Within WC, Ni4Mn3Al [Im-3m] is found to have a magnetic moment of 12.73 μB per formula unit.
Within r2SCAN+rVV10, Cu2CdSn3S8 [R-3m] is found to have a magnetic moment of 0.00 μB per formula unit.